Simulation summary

TlFeSbF₆ (P1, no. 1) was studied in r2SCAN+U, where its m_e* (DOS) equals 0.97 m_0, its conduction band effective density of states N_c at room temperature equals 2.4e+19 per cm³, its energy separation to the next conduction band of the same spin equals 0.39 eV, its spin splitting between the conduction band edges equals 0.05 eV, its m_dh* equals 27 m_0 and its effective valence band density of states (300 K) equals 3.5e+21 per cm³.
Pb3WO6 (P21/c) was studied in r2SCAN+rVV10, where its enthalpy of formation equals -1.7 eV per atom.